Computed values

B2 LuMg (space group Pm-3m) / isotropic Eliashberg theory in PBEsol / isotropic Migdal–Eliashberg critical temperature: 0.1 K
Ta3GaB4 (space group P-6m2) / isotropic Eliashberg theory in PBEsol / isotropic Migdal–Eliashberg critical temperature: 0.4 K
ThAu2Si2 (space group I4/mmm) / isotropic Eliashberg theory in PBEsol / isotropic Migdal–Eliashberg critical temperature: 0.3 K
Li3MgPb4 (space group Im-3m) / isotropic Eliashberg theory in r2SCAN / isotropic Migdal–Eliashberg critical temperature: 3.2 K